Calculated properties

We ran r²SCAN on intermetallic BaZn2Ni (space group R3m, rhombohedral) and found that its unit cell volume (hexagonal axes) is 269.9 Å³ and its number of atoms in the cell is 12.